DFT results

compound  space group  theory  result
tetragonal HfMgTi₂Bi₂  I4mm  r2SCAN  unit cell volume (Z = 2) 269.4 Å³; volume per atom 22.45 Å³
tetragonal PdPtS₂  P4₂/m  r2SCAN  unit cell volume (Z = 4) 277.9 Å³
cubic Y₆Al₂O  Fm3̄m  r2SCAN  cell volume V (Z = 4) 876.2 Å³
orthorhombic CsTlAl₂O₄  Pmc2₁  r2SCAN  cell volume (Z = 2) 263.2 Å³
orthorhombic W₃CrNi₄B₄  Pmn2₁  r2SCAN  unit-cell volume 240.5 Å³; number of formula units Z 2; volume per atom 10.02 Å³
monoclinic Be₂F₃I  Cm  HSE06+D3  unit cell volume (12 atoms) 241.9 Å³
monoclinic Hf₅TaC₆  C2/m  r2SCAN  cell volume V (24 atoms) 293.0 Å³; volume per atom 12.21 Å³
trigonal AlSiCN  P3m1  HSEsol  volume of the unit cell (Z = 3) 122.8 Å³; volume per atom 10.23 Å³
CaLaFe2O6  R-3  r2SCAN+U  conventional cell volume (hexagonal axes) 688.2 Å³; number of atoms in the cell 60; volume per atom 11.47 Å³
full-Heusler Mn₂TiAl  -  r2SCAN  unit-cell volume (16 atoms) 214.4 Å³; volume per atom 13.40 Å³
rhombohedral CaCoAl₄As₂  R3̄m  r2SCAN  unit-cell volume (hexagonal axes, 24 atoms) 451.4 Å³; volume per atom 18.81 Å³
monoclinic NH₄OF₅  C2  optB86b-vdW  unit cell volume (Z = 2) 249.7 Å³